First-principles data

ordered ZnGa$_{0.5}$Al$_{2.5}$ (space group Cmcm)
functional: DFT (r2SCAN)
energy above hull (E$_{hull}$): 87 meV per atom
cohesive energy E$_{c}$: 2.88 eV per atom
electronic density of states at the Fermi level N(E$_{F}$): 0.33 per eV per atom
unenhanced Sommerfeld coefficient γ: 3.08 mJ/(mol K²)
mass density: 4.09 g/cm^3

Ag14AuTe (space group Amm2)
functional: DFT (r2SCAN)
energy above hull (E$_{hull}$): 63 meV per atom
cohesive energy E$_{c}$: 2.84 eV per atom
electronic density of states at the Fermi level N(E$_{F}$): 0.28 per eV per atom
unenhanced Sommerfeld coefficient γ: 10.4 mJ/(mol K²)
mass density: 10.59 g/cm^3
E$_{form}$ (SOC): 0.029 eV per atom